DFT results

The (10-14) facet of α-lithium gallate was studied in band alignment in G0W0 (on r2SCAN's bands), where its surface ionisation energy by G0W0 equals 7.91 eV and its surface electron affinity by G0W0 equals 0.90 eV. The (010) facet of SiS (silicon monosulfide) (Cmc21) was studied in band alignment in G0W0 (on r2SCAN's bands), where its surface ionisation energy by G0W0 equals 5.80 eV, its surface electron affinity by G0W0 equals 4.66 eV, its margin for making hydrogen at pH 7 by G0W0 equals -0.64 eV, its margin for making oxygen at pH 7 by G0W0 equals 0.54 eV and its limiting margin for splitting neutral water by G0W0 at the most stable face equals -0.64 eV.